First-principles data

Calculations on antisite vanadium on the Mg sublattice in Mg3V2O8 (R-3m, no. 166) with hybrid DFT (HSE06) (remark: further charges may be stable) yield a (+3/+2) defect level above the top of the valence band of 0.05 eV, a (+3/+2) defect level below the bottom of the conduction band of 4.93 eV, a (+2/+1) defect level above the top of the valence band of 1.60 eV, a (+2/+1) defect level below the bottom of the conduction band of 3.38 eV, a (+1/0) defect level above the top of the valence band of 3.46 eV and a (+1/0) defect level below the bottom of the conduction band of 1.51 eV.
With r²SCAN+rVV10, we obtain for Ba2ZnBiP (P2_1/m, no. 11) a distance to the convex hull of 5 meV per atom, an atomization energy per atom of 3.47 eV atom⁻¹, a crystallographic density D_x of 5.58 g/cm3 and a formation energy per atom including spin-orbit coupling of -1.016 eV atom⁻¹.
Calculations on In7GaN5Sb3 (R3m, no. 160) with vdW-DF yield a D(E) averaged from about 0.4 eV below to about 0.4 eV above E_F of 0.221 states/eV per atom.
Calculations on C7H6S5 (P-1, no. 2) with r²SCAN+rVV10 yield an effective electron mass at 14° to the [1−11] direction of 1.3 m0, an effective electron mass at 22° to the [110] direction of 2.7 m0 and an effective electron mass at 14° to the [10−1] direction of 3.2 m0.
With r²SCAN+rVV10, we obtain for Ti(Cr) (site 2 of 2) in Cr2AlC (R3m, no. 160) (1 of 14 replaced) a D(E) averaged from about 0.4 eV below to about 0.4 eV above E_F of 0.759 states/eV per atom.
With DFT (PBEsol), we obtain for Na2CuNbS4 (I-42m) a static ε_r of 9.9.
With DFT (r2SCAN), we obtain for Mg2ZnSb2 (P3m1, no. 156) an incompressibility of 49 GPa.
Calculations on cubic GaP with DFT (r2SCAN) yield a maximum longitudinal piezoelectric modulus e of 0.17 C m⁻², a longitudinal d_max of 1.1 pC/N, a maximum shear piezoelectric response d_shear of 2.0 pC/N, a magnitude of the hydrostatic piezoelectric coefficient d_h of 0.0 pC/N, a maximum longitudinal piezoelectric voltage coefficient g_33* of 11.3 mV m/N and a square of the maximum thickness-mode electromechanical coupling factor of 0.1 %.
Calculations on MoPt (Pmma, no. 51) with DFT (r2SCAN) yield a temperature coefficient of resistivity at room temperature of 0.37 % per K, a ρ(77 K) of 2.3 μΩ-cm, a lowest 8 nm nanowire resistivity among the three axes at room temperature of 18 μΩ-cm, an electronic mean free path λ at room temperature weighted by contribution to the current of 6.6 nm, a transport relaxation time τ_tr (Drude model, 300 K) of 10 fs and an electronic contribution to the thermal conductivity at room temperature (Wiedemann–Franz law) of 41 W/(m K).
Calculations on BaC2S2O6F6 (C2/c, no. 15) with r²SCAN+rVV10 yield a computed direct gap E_g^dir of 7.28 eV.
With r²SCAN+rVV10, we obtain for Au(111) on Li2PdO2(011) (remark: this method failed a lab check: work of separation) a work of separation W_sep of 0.903 J m-2.
Calculations on Pr2MgIrO6 (P21/c) with DFT (r2SCAN) yield an electron DOS mass m_de of 3.7 m0, a N_c at room temperature of 1.8e+20 cm^-3, a ΔE to next CB (same spin) of 0.00 eV, an exchange splitting between the conduction band minima of the two spin channels of 2.68 eV, an effective mass of holes of 3.8 m0 and a hole DOS mass m_dh of 3.7 m0.
Calculations on the (11-28) surface plane of Ca3SbBO3 (P6_3/mmc, no. 194) with DFT (r2SCAN) yield a specific surface energy of 0.91 J m-2.
Calculations on Ac3I2O10 (I4/mmm, no. 139) with DFT (r2SCAN) yield a main component V_zz of the EFG tensor at I of -36.1 ×10²¹ V/m², a quadrupole asymmetry parameter for iodine of 0.00, an I NQCC (absolute value) of 601 MHz and a highest I NQR frequency of 180 MHz.
With DFT (r2SCAN), we obtain for Pt6Zn2B (Fm-3m, no. 225) a V/N of 14.3 Å³/atom.
With DFT (r2SCAN), we obtain for Cu3Ag (C2/m) a Drude plasma frequency of 8.64 eV, an rms electron group velocity at E_F of 11.5 ×10⁵ m/s, a bulk resistivity × electron mean free path of 7.76 ×10⁻¹⁶ Ω m², a minimum plasma frequency of 8.57 eV, a largest principal plasma frequency of 8.73 eV and a resistivity × MFP along the best axis of 7.63 ×10⁻¹⁶ Ω m².
Calculations on SrBC2 (C2/m) with hybrid DFT (HSE06) yield a computed direct gap E_g^dir of 1.54 eV.
Calculations on CrSb2 (Pnnm, no. 58) with DFT (r2SCAN) yield a solar absorptance of an opaque sample of 47 %, a VLT (10 nm film) of 18 %, a hyperbolic spectral bandwidth Δ(ħω) of 0.00 eV and an average interband ε₂ between 800 and 2500 nm of 21.
Calculations on Aurivillius-phase SrBi2Nb2O9 (Cmc2_1, no. 36) with PET-MAD, harmonic, on a structure that the potential relaxed and DFT didn't (remark: without LO-TO splitting) yield an ω_max(Γ) of 847 cm^-1.
With r²SCAN+U, we obtain for Mn3SiS2F6 (C2, no. 5) an elastic constant C11 of 70.6 GPa, an elastic constant C12 of 61.6 GPa, an elastic constant C13 of 48.7 GPa, an elastic constant C22 of 86.1 GPa, an elastic constant C23 of 49.5 GPa and an elastic constant C33 of 109 GPa.
With HSE06 + SOC, we obtain for the InAs0.5625P0.4375–In0.4375Al0.5625As heterointerface, coherently strained to (001)-oriented InP a conduction band lineup (In0.4375Al0.5625As measured from InAs0.5625P0.4375) of 0.576 eV, a valence band lineup (InAs0.5625P0.4375 measured from In0.4375Al0.5625As) of 0.185 eV, a computed bandgap of InAs0.5625P0.4375 of 0.767 eV and a computed bandgap of In0.4375Al0.5625As of 1.53 eV.
Calculations on LaNiCuSi2 (P4/nmm, no. 129) ((001) plane strained biaxially by +1.5%) with SevenNet-0 (machine-learned potential) yield a V/N of 16.8 Å³/atom.
Calculations on Rb2CrCl5·H2O (Pnma) with hybrid DFT (HSE06) yield a max. abs. magnetic moment per Cr atom (within atomic spheres) of 2.55 Bohr magnetons.
Calculations on PdWP2 (P6_3/mmc, no. 194) with hybrid DFT (HSE06) yield a formation energy per atom of -0.47 eV atom⁻¹.
With DFT (r2SCAN), we obtain for BaNiCu4 (P-6m2, no. 187) a V/N of 16.1 Å³/atom.
With DFT (r2SCAN), we obtain for Mg4Se2STe (I-42m, no. 121) a formation energy per atom of -1.40 eV atom⁻¹.
Calculations on C8H20N2O4 (P-1, no. 2) with r²SCAN+rVV10 yield an average Bader charge of C of 0.49 e, an average Bader charge of H of 0.18 e, an average Bader charge of O of -1.27 e and an average Bader charge of N of -1.25 e.
Calculations on NiMn2O4 (Imma) with r²SCAN+U yield a phonon free energy F_ph(50 K) of 68 meV per atom, a phonon free energy F_ph(100 K) of 67 meV per atom, a phonon free energy F_ph(200 K) of 60 meV per atom, a phonon free energy F_ph(298 K) of 46 meV per atom, a phonon free energy F_ph(600 K) of -32 meV per atom and a phonon free energy F_ph(1000 K) of -192 meV per atom.
With DFT (r2SCAN), we obtain for ZrCu3Zn (P2_1/m, no. 11) a real part ε_1 of the complex permittivity for 633 nm light of -5.4 and an imaginary part of the dielectric constant at a wavelength of 633 nm of 18.
With hybrid DFT (HSE06), we obtain for MgGa2GeN4 (Amm2, no. 38) a computed energy gap of 1.72 eV.
With r²SCAN+rVV10, corrected for spin-orbit coupling, we obtain for AgAlTe2 (I-42d) a formation energy per atom of -0.39 eV atom⁻¹.
With DFT (r2SCAN), we obtain for NaCd2InO4 (I-42m, no. 121) a distance to the convex hull of 135 meV per atom, an atomization energy per atom of 3.56 eV atom⁻¹ and a crystallographic density D_x of 5.53 g/cm3.